First-principles data

- AsOF (P21): r²SCAN and r²SCAN+rVV10 (remark: signs depend on the cell's orientation) r52 (electronic contribution) -0.09 pm/V, r63 (electronic contribution) -0.08 pm/V, r12 (electronic contribution) -0.10 pm/V, r43 (electronic contribution) 0.15 pm/V, r41 (electronic contribution) -0.08 pm/V, r22 (electronic contribution) 0.07 pm/V
- γ-P3N5 (Imm2): DFT-r2SCAN (remark: signs depend on the cell's orientation) r33 (electronic contribution) 1.16 pm/V, r23 (electronic contribution) 0.63 pm/V, r42 (electronic contribution) 0.68 pm/V, r51 (electronic contribution) -0.33 pm/V, r13 (electronic contribution) -0.27 pm/V
- tetragonal CdP2 (#98): DFT-r2SCAN (remark: signs depend on the cell's orientation) r41 (electronic contribution) 0.00 pm/V
- CdZnS2 (P-4m2): DFT-r2SCAN (remark: signs depend on the cell's orientation) r51 (electronic contribution) 1.67 pm/V, r13 (electronic contribution) 1.70 pm/V
- monoclinic IO7VZn2 (#7): DFT-r2SCAN (remark: signs depend on the cell's orientation) r51 (electronic contribution) -0.18 pm/V, r42 (electronic contribution) -0.83 pm/V, r23 (electronic contribution) -0.75 pm/V, r33 (electronic contribution) -0.07 pm/V, r31 (electronic contribution) -0.33 pm/V, r21 (electronic contribution) 0.29 pm/V
- hexagonal GaInS3 (#169): DFT-r2SCAN (remark: signs depend on the cell's orientation) r33 (electronic contribution) 1.38 pm/V, r13 (electronic contribution) -0.54 pm/V, r51 (electronic contribution) -0.52 pm/V, r41 (electronic contribution) 0.00 pm/V
- tetragonal Al4Ba3F4O16Sr9 (#89): DFT-r2SCAN (remark: signs depend on the cell's orientation) r41 (electronic contribution) 0.00 pm/V
- orthorhombic MoNNa3O3 (#31): DFT-r2SCAN (remark: signs depend on the cell's orientation) r33 (electronic contribution) -2.40 pm/V, r23 (electronic contribution) -1.03 pm/V, r42 (electronic contribution) -0.90 pm/V, r13 (electronic contribution) -0.84 pm/V, r51 (electronic contribution) -0.75 pm/V
- orthorhombic AlNbO4 (#30): DFT-r2SCAN (remark: signs depend on the cell's orientation) r33 (electronic contribution) 0.72 pm/V, r51 (electronic contribution) 0.05 pm/V, r42 (electronic contribution) -0.33 pm/V, r13 (electronic contribution) 0.05 pm/V, r23 (electronic contribution) -0.29 pm/V
- MgCdZn2Se4 (I-42m): r²SCAN and r²SCAN+rVV10 (remark: signs depend on the cell's orientation) r63 (electronic contribution) -1.94 pm/V, r41 (electronic contribution) -1.95 pm/V
- monoclinic Al2CaO8Si2 (#4): DFT-r2SCAN (remark: signs depend on the cell's orientation) r32 (electronic contribution) -0.07 pm/V, r61 (electronic contribution) 0.07 pm/V, r22 (electronic contribution) 0.04 pm/V, r43 (electronic contribution) -0.07 pm/V, r52 (electronic contribution) -0.01 pm/V, r63 (electronic contribution) -0.01 pm/V
- epsilon-GaTe (#187): r²SCAN and r²SCAN+rVV10 (remark: signs depend on the cell's orientation) r22 (electronic contribution) 2.52 pm/V
- triclinic BaCu2S3SeSi (#1): DFT-r2SCAN (remark: signs depend on the cell's orientation) r32 (electronic contribution) 1.96 pm/V, r22 (electronic contribution) -1.80 pm/V, r53 (electronic contribution) 0.89 pm/V, r43 (electronic contribution) 1.51 pm/V, r31 (electronic contribution) 1.11 pm/V, r61 (electronic contribution) -0.96 pm/V
- orthorhombic O2Te (#43): DFT-r2SCAN (remark: signs depend on the cell's orientation) r42 (electronic contribution) -0.91 pm/V, r51 (electronic contribution) -0.21 pm/V, r33 (electronic contribution) -1.89 pm/V, r13 (electronic contribution) -0.16 pm/V, r23 (electronic contribution) -0.59 pm/V
- orthorhombic BeLi2O4Si (#20): DFT-r2SCAN (remark: signs depend on the cell's orientation) r63 (electronic contribution) -0.06 pm/V, r52 (electronic contribution) -0.06 pm/V, r41 (electronic contribution) -0.06 pm/V
- monoclinic InSSb (#8): r²SCAN and r²SCAN+rVV10 (remark: signs depend on the cell's orientation) r33 (electronic contribution) -3.10 pm/V, r51 (electronic contribution) -0.76 pm/V, r42 (electronic contribution) 0.42 pm/V, r21 (electronic contribution) 0.35 pm/V, r13 (electronic contribution) -0.65 pm/V, r23 (electronic contribution) 0.36 pm/V